Computed values

ScNbFeAl3 (P63mc) by r2SCAN meta-GGA => max. atomic moment 2.61 Bohr magnetons, μ_0M_s 0.00 T, magnitude of the spin polarization at the Fermi level 0.00 %, energy gain of the FM state over the most stable alternative spin configuration -164.3 meV per magnetic atom
VH2(110)/Y3Al5O12(110) interface by r2SCAN+rVV10 => shortest interatomic distance across the interface 1.75 Å
NaNbSe2 (P-6m2) by MACE-MPA-0 (machine-learned potential) => c44 33.81 GPa, Poisson's ratio from the Hill-averaged bulk and shear moduli 0.255, isotropic aggregate V_P 4.858 km s⁻¹, transverse sound velocity v_t of the polycrystalline aggregate 2.786 km s⁻¹, θ_D from the mean sound velocity 333.9 K
ordered In0.5Ga4.5Sn (P4/mmm) by r2SCAN meta-GGA => Drude plasma energy ħΩ_p 8.55 eV, RMS Fermi velocity 12.4 ×10⁵ m/s, product of electrical resistivity ρ and carrier mean free path λ 8.74 ×10⁻¹⁶ Ω m², minimum plasma frequency 6.33 eV, ω_p,max 9.47 eV, resistivity scaling figure of merit ρλ for the best axis 7.26 ×10⁻¹⁶ Ω m²
SrLa2Se4 (Cmcm) by r2SCAN+rVV10 => principal EFG component V_zz at the Sr site 5.23 ×10²¹ V/m², electric field gradient asymmetry η at the strontium nucleus 0.53, magnitude of e²qQ/h at the Sr site 38.6 MHz, max. NQR freq. (Sr) 6.28 MHz, principal EFG component V_zz at the La site -5.06 ×10²¹ V/m², electric field gradient asymmetry η at the lanthanum nucleus 0.40
KNaCdSnS4 (C2) by MS2 => calculated energy band gap 2.4 eV
Eu3S2F4 (I4/mmm) by r2SCAN meta-GGA => atomization energy per atom 5.18 eV/atom, density 6.43 g cm⁻³
silicon(IV) sulfide (SiS2) (P2_1/c), conduction electrons by HSE06 with spin–orbit coupling => thermoelectric power (TEP) at 900 K with doping of 1e+18 per cubic centimetre -664 μV/K, thermoelectric power (TEP) at 900 K with doping of 1e+19 per cubic centimetre -468 μV/K, thermoelectric power (TEP) at 900 K with doping of 1e+20 per cubic centimetre -285 μV/K, thermoelectric power (TEP) at 900 K with doping of 1e+21 per cubic centimetre -141 μV/K